DFT results

Y3AsS2(103) surface (space group Immm, #71) was studied in r2SCAN (remark: on (103), next to Y), where its adsorption energy ΔE_ads of H2O dissociated into neighboring fragments, calculated with r2SCAN equals -1.03 eV.